## orthorhombic Hf1 Mn1 Si1 (space group Pnma, No. 62)
DFT-r2SCAN results
magnetic moment: 0.00 μ_B/atom

## Sn2Si3 (space group Cm)
GFN1-xTB (tight binding) results
cell volume per atom: 24.6 A^3/atom